Simulation summary

According to DFT-HSE06, Mg3TeO6 in P21/c has a computed smallest direct band-gap energy E_g,dir of 5.25 eV, a computed electronic band gap E_g with SOC included of 5.13 eV and a computed minimum direct band gap with spin-orbit coupling of 5.26 eV. According to r2SCAN+rVV10 with HSE06 band edges, Se(Cl) in Cs5Nb2S4Cl9 in Immm (8l Wyckoff site, x = 0, y = 0.25, z = 0.13, chemical potential limit most favouring the defect) (remark: further charges may be stable) has a formation energy for E_F in the middle of the band gap of 0.90 eV. At the DFT-r2SCAN level, SrMg9Al3 in C2/m (remark: metallic, and in good metals electrons carry most of the heat) shows a B/G ratio of 1.51, a longitudinal sound velocity of 6.15 km/s, a speed of sound (transverse waves) of 3.64 km/s, an average sound speed v_avg of 4.04 km/s, a Debye temperature θ_D of 425 K and a κ_L,min of 0.94 W/m·K. According to DFT-HSE06, Ba2MnS3 in Pnma has an ε_∞ of 4.83, a refractive index of 2.20, a birefringence Δn of 0.038, a sub-gap reflectivity R of 0.140 and a clamped-ion polarisability of 21.6 Å³ per formula unit. According to DFT-r2SCAN, UNi2P2 in I4/mmm has an avg. Bader vol. (U) of 18.9 Å^3, an avg. Bader vol. (Ni) of 10.9 Å^3 and an avg. Bader vol. (P) of 15.5 Å^3. According to HISS, Ca2Ir4InGe3 in P-4m2 ([001] axis strained by -3.6%, remaining dimensions unchanged) has a computed E_g of 0.0 eV. At the SCAN+rVV10 level, YPt2Pb in P63/mmc (remark: doubtful: it includes the strain energy of another functional's geometry) shows a formation energy per atom of -0.9 eV/atom. At the r2SCAN+U level, Sr2ScUO6 in P21/c shows an on-site magnetic moment m_U of 0.89 μB. At the TM level, V(H)[0] (2-fold site) in Rb2CrH5 in P4/mmm (32-atom supercell, referenced to the pure elements) (remark: not the ground state; doubtful: it includes the strain energy of another functional's geometry) shows a ΔE_f of 1.0 eV. According to DFT-r2SCAN, Mg5CuZn in P4/mmm has a number of electrons in occupied 3d states per Cu atom of 9.9, a centre of gravity of the occupied Cu 3d states with respect to the Fermi energy of -3.30 eV, a number of electrons in occupied 3d states per Zn atom of 10 and a centre of gravity of the occupied Zn 3d states with respect to the Fermi energy of -7.33 eV. According to DFT-HSE06, Si(Sn) in melt-quenched amorphous Sn33.33O66.67 (arithmetic mean over sites) (remark: this method failed its lab check; a learned potential made the glass) has a donor level (+/0) above E_v of 0.85 eV and a donor level (+/0) below E_c of 1.45 eV. At the DFT-r2SCAN level, the (V(Al)–Ca(Al)) defect complex in aluminum nitride (AlN) (remark: Ca_Al–v_Al(-4) may not be converged; Ca_Al–v_Al can rearrange into a lower defect; v_Al can rearrange into a lower defect) shows an E_b ((Ca(Al)–V(Al))[4-] formed from Ca(Al)[-] + V(Al)[3-], positive = bound) of -0.69 eV. At the MS-PBEl level, Zn3SbI3 in Pm (remark: doubtful: it includes the strain energy of another functional's geometry) shows a formation energy per atom of -0.4 eV/atom. At the DFT-r2SCAN level, MnCo2NiGa4 in R-3m shows a reflectance at a wavelength of 450 nm of 44 %, a reflectance at a wavelength of 550 nm of 45 %, a reflectance at a wavelength of 633 nm of 47 % and a reflectance at a wavelength of 650 nm of 48 %. At the DFT-HSE06 level, Cd(Al) (site 2 of 2) in ordered Ga0.4Al0.6P in C2 (1/9 substitution) shows a computed max. energy gap near E_F of 2.138 eV and a computed energy separation between the highest filled and lowest empty states of 0.000 eV. At the N12 level, a (100)-oriented CuAl11 surface in C2/m (slab thickness = 21.7 Å) (remark: doubtful: it includes the strain energy of another functional's geometry) shows a surface formation energy of 1.1 J/m². According to r2SCAN+rVV10, ThBiSb in I4/mmm has a formation energy per atom of -0.8 eV/atom. At the DFT-HSE06 level, scandium tantalate (ScTaO4) in I-4m2 (uniaxially strained by -0.75% along [001]) shows a computed E_g of 3.7 eV. According to HSE06 with spin–orbit coupling, free carriers (electrons) in PbSnTe2 in P4/mmm has a (PF/τ)_max (300 K, abs(S) ≥ 100 μV/K) of 6.2 ×10¹⁰ W/(m K² s). According to DFT-r2SCAN, a (211)-oriented Sr4Nb4O11 surface in P4/mmm has a surface formation energy of 1.3 J/m². At the r2SCAN+rVV10 level, Ba3In2I8 in C2/m shows a computed E_g of 2.6 eV. According to DFT-r2SCAN, ordered Ga0.75Al0.25N in Pm (remark: without LO-TO splitting) has a maximum zone-center phonon frequency (no LO-TO splitting) of 716 cm⁻¹. According to DFT-r2SCAN, LiAsO3 in C2/c has an effective hole mass 5° away from the [10−1] direction of 4.1 mₑ, a hole eff. mass (b direction) of 9.1 mₑ and a hole effective mass at 28° from the normal to the ab plane of 13 mₑ. According to r2SCAN with HSE06 band edges, Ag(Hg) in AgCuHgSiS4 in I-4 has a no. of unpaired electrons for defect charge 0 of 1 and a no. of unpaired electrons for defect charge -1 of 0.00.